Simulation summary

PBEsol with spin–orbit coupling predicts that Y4Sb3Te [Pmmm] has a maximum phonon energy of 22 meV. r²SCAN predicts that ScHfB4 [#191] has a maximum phonon energy of 100 meV. PBEsol with spin–orbit coupling gives La2RhIrB2N2 [#115] a maximum phonon energy of 120 meV. r²SCAN predicts that V4GaC3 [#194] has a maximum phonon energy of 92 meV. PBEsol with spin–orbit coupling predicts that YbAg2Si2 [#139] has a maximum phonon energy of 60 meV. r²SCAN predicts that ZnIn5S8 [#216] has a maximum phonon energy of 41 meV.